First-principles data

1. AlIn3P2AsSb in P1: PBEsol unit cell volume 213.6 Å³, number of atoms in the cell 8